Calculated properties

Task: estimate the DFT-r2SCAN result for Os2TiGe (space group Fm-3m).
Answer: net magnetization 0.0 Bohr magnetons per atom